Pm-3m LiTl(110) on Fd-3m La2Hf2O7(110) by r2SCAN+rVV10 with HSE06 band edges (remark: this method failed a lab check: a barrier's change between two metals on one substrate) → electron barrier 1.59 eV, hole barrier 4.32 eV
Cr5Al2CN2 (R-3m) by HSE06 (remark: not the ground state) → computed band gap 0.00 eV
W2Co3Ni3 (R32) by EAM (force field) → volume 12.6 Å³ per atom
Y6AsN2S2 (C2/m) by r²SCAN → electrons per atom (filled shells, Y 4d) 1.8, band centre from the Fermi level (filled shells, Y 4d) -2.93 eV, electrons per atom (filled shells, As 4s) 1.5, band centre from the Fermi level (filled shells, As 4s) -11.26 eV, electrons per atom (filled shells, As 4p) 3.9, band centre from the Fermi level (filled shells, As 4p) -3.02 eV
amorphous Y2O3, Al on Y's site, mean over sites by r²SCAN (remark: the same calculation in HSE06 failed its lab check; a learned potential made the glass) → transition level above valence band (+1/0) 0.19 eV, transition level above valence band (0/-1) 3.99 eV
Ba3YAl2O8 (P2/c) by r²SCAN → gap slope with pressure 67.3 meV/GPa, computed gap slope with log volume -5.80 eV, computed least direct gap slope with log volume -5.67 eV, log moment slope with log volume 0.14, hydrostatic bulk modulus 86.2 GPa
HfNbZrS6 (R3) by r2SCAN+rVV10 → formation energy -1.63 eV per atom
Ba2AuGe (Cmcm) by r²SCAN → nearest neighbours (Ge–Ge) 2.69 Å, nearest neighbours (Ba–Au) 3.25 Å